DFT results

| crystal | symmetry | system | functional | Λ_median of heat-carrying phonons [nm] | median v_g (heat carriers) [km s⁻¹] | median τ_ph (heat carriers) [ps] |
|---|---|---|---|---|---|---|
| LaAlO3 | Cmcm | at 600 K | r²SCAN | 19 | 3.1 | 4.7 |
| CuInSiS4 | I-4 | at 300 K | r²SCAN | 150 | 2.5 | 50 |
| IrGeP | Pmn21 | at 300 K | r²SCAN | 100 | 2.8 | 34 |
| koechlinite (Bi2MoO6) | - | evaluated at temperature T = 300 K | r²SCAN | 3.8 | 2.0 | 3.1 |
| zinc tin phosphide (ZnSnP2) | P-4m2 | evaluated at temperature T = 600 K | r²SCAN | 190 | 2.7 | 67 |
| SrGa2(P2O7)2 | P-1 | evaluated at temperature T = 300 K | r²SCAN | 11 | 2.9 | 3.6 |
| In2SbAs | P-4m2 | evaluated at temperature T = 300 K | r2SCAN+rVV10 | 220 | 2.0 | 100 |
| NbO(PO4) | P4/n | at 600 K | r²SCAN | 8.4 | 3.5 | 2.6 |
| CaSi2B2O8 | P-1 | at 300 K | r²SCAN | 11 | 4.6 | 2.2 |
| MgV4O10 | P-1 | evaluated at temperature T = 300 K | r2SCAN+U | 49 | 3.5 | 12 |
| SrNb2O6 | P21/c | at 300 K | r²SCAN | 22 | 3.0 | 6.7 |
| ScTaSi2O8 | I-4m2 | at 300 K | r²SCAN | 54 | 4.0 | 12 |
| TiTa2O6 | P42/mnm | at 600 K | r2SCAN+U | 13 | 3.0 | 3.8 |
| Mg2InTaO6 | R3 | evaluated at temperature T = 600 K | r²SCAN | 27 | 3.4 | 6.8 |
| ZnAlSbTe | R3m | evaluated at temperature T = 600 K | r2SCAN+rVV10 | 45 | 2.2 | 21 |
| Ti2Pt2InBi | I-42d | at 600 K | r²SCAN | 60 | 2.0 | 20 |
| half-Heusler VCoGe | - | evaluated at temperature T = 600 K | r²SCAN | 28 | 3.5 | 6.4 |
| Na4CoTeO6 | P2/c | evaluated at temperature T = 600 K | r2SCAN+U | 11 | 3.3 | 3.0 |
| Cu2SiS3 | Cmc21 | at 600 K | r²SCAN | 88 | 2.8 | 30 |
| MnGa2Te3S | P1 | evaluated at temperature T = 600 K | r2SCAN+rVV10 | 43 | 1.9 | 20 |
| ThB4O8 | C2/c | evaluated at temperature T = 600 K | r²SCAN | 10 | 3.0 | 4.9 |
| PdSiF6 | R-3 | evaluated at temperature T = 600 K | r²SCAN | 21 | 3.5 | 5.8 |
| zinc selenite (ZnSeO3) | Pbca | evaluated at temperature T = 600 K | r²SCAN | 7.5 | 2.0 | 3.4 |
| half-Heusler DyPdBi | - | evaluated at temperature T = 300 K | r²SCAN | 35 | 1.8 | 15 |